We ran HSE12s on Nb2V3Al (R-3m, no. 166) and found that its unit-cell volume (hexagonal axes, Z = 3) is 269.0 Å³ and its volume per atom is 14.94 Å³.